Calculated properties

Compound; Symmetry; System; Functional; Remark; Result
rhombohedral NbSeTe; R3m, No. 160; -; r²SCAN+rVV10; -; "interlayer sliding barrier 2.52 meV/Å²; sliding energy barrier (higher value if there are two interlayer gaps) 2.52 meV/Å²"
tetragonal Au4MgMn; P4/mmm, No. 123; -; r²SCAN + spin-orbit coupling; -; "magnetocrystalline anisotropy constant -1.38 MJ/m³; magnetocrystalline anisotropy energy -0.89 meV per magnetic atom"
ZnIn2SnAs4; I-42m; -; r²SCAN+rVV10 shifted to the HSE06 gap; -; "zero-frequency electronic refractive index 3.51; ion-clamped dielectric constant 12.3; RI at 589 nm 4.08; birefringence Δn at long wavelengths 0.027; 589 nm birefringence 0.019; direct absorption edge (α = 1 μm⁻¹) 0.63 eV"
orthorhombic InRh2Ta; Pmmm, No. 47; -; r²SCAN; -; bulk resistivity times mean free path along the axis where the product is largest 24.0 ×10⁻¹⁶ Ω m²
cubic BiMg23Y6; Fm-3m, No. 225; -; r²SCAN; -; DOS at E_F with SOC 0.62 per eV per atom
KTlO; C2/m; -; r²SCAN; -; "energy above hull (E_hull) 0.0 meV/atom; cohesive energy (E_coh) 3.03 eV/atom; ρ 6.12 g/cm3; ΔH_f (incl. SOC) -1.080 eV/atom"
fcc Co(110) deposited on fcc Cu(110), lattice match 3; -; -; r²SCAN+rVV10; -; "work per unit area to separate the interface into two free surfaces 4.64 J m⁻²; shortest film–substrate distance 2.47 Å; Φ(Co) − Φ(Cu) -0.0305 eV"
tetragonal AuTa2Zn; P4mm, No. 99; -; r²SCAN; -; formation energy from the elements -0.1 eV/atom
trigonal H2Mg2O3; P-3m1, No. 164; ε_[11-20] = -1%, uniaxial; HSE06+D3; -; mean atomic volume 8 Å³/atom
tetragonal BFe2; I4/mcm, No. 140; -; r²SCAN; -; shear modulus 138 GPa
orthorhombic Pd2RhTi2; Cmcm, No. 63; -; r²SCAN; -; DOS at the Fermi level 0.61 per eV per atom
AcAu4Zn6; P-6m2; (30-31) surface; r²SCAN; -; γ_surf 1.0 J m⁻²
monoclinic Al2Pt8Si; C2/m, No. 12; -; r²SCAN; -; DOS at the Fermi level 0.37 per eV per atom
monoclinic AsAu2Ba4P; P2/m, No. 10; holes in the valence band; HSE06 + spin-orbit coupling; -; "S (600 K, doping 1e+18 cm⁻³) 765 μV K⁻¹; S (600 K, doping 1e+19 cm⁻³) 582 μV K⁻¹; S (600 K, doping 1e+20 cm⁻³) 385 μV K⁻¹; S (600 K, doping 1e+21 cm⁻³) 199 μV K⁻¹"
tetragonal AgGaSe4Zn2; I-42m, No. 121; -; r²SCAN; -; phonon thermal conductivity κ_ph in the direction where it is highest, from the Boltzmann equation with r2SCAN at 300 K 3.14 W/mK
monoclinic BiP2Se6Tl(001) surface; P21/c, No. 14; -; r²SCAN+rVV10; -; surface ionization potential 5.7 eV
Sc2GeS4; C2/m; -; r²SCAN; -; formation energy from the elements -1.6 eV/atom
monoclinic C9H17NO4; P21, No. 4; -; r²SCAN+rVV10; -; "pressure derivative of the band gap 130 meV/GPa; theoretical volumetric deformation potential of the energy gap -1.78 eV; theoretical a_V (lowest direct gap) -1.78 eV; bulk modulus −V(∂P/∂V) 13.6 GPa"
orthorhombic C4Si3Ti; Amm2, No. 38; +1% (001) biaxial strain; r²SCAN; without LO-TO splitting; highest optical phonon frequency at Γ 817 cm^-1
α-B2O3; -; -; r²SCAN; -; "largest longitudinal component of the piezoelectric stress tensor in any direction 0.20 C/m2; maximum longitudinal piezoelectric strain constant 1.5 pC/N; maximum shear piezoelectric coefficient d 3.1 pC/N; hydrostatic d coefficient magnitude 0.0 pC/N; largest longitudinal piezoelectric voltage constant 33.6 mV m/N; maximum thickness-mode electromechanical coupling coefficient k_t² 0.5 %"
trigonal Al2MgSi2; P-3m1, No. 164; -; r²SCAN; -; "plasma energy ħω_p along a 1.8 eV; c-axis plasma frequency 2.0 eV"
Zr4Ni2Ga5; P2/m; -; r²SCAN; -; "Ga 4p electron count per atom (filled states) 2.2; barycentre of the filled part of the Ga 4p band referenced to the Fermi energy -2.92 eV"
tetragonal Al6CaPt; P4/mmm, No. 123; -; r²SCAN; -; magnetic moment 0.0 μ_B/atom
amorphous Zn0.6Sc0.4O1.2/GaN gate stack; -; -; r²SCAN with hybrid band edges; a learned potential made the glass; ΔE_v (barrier for holes) 0.769 eV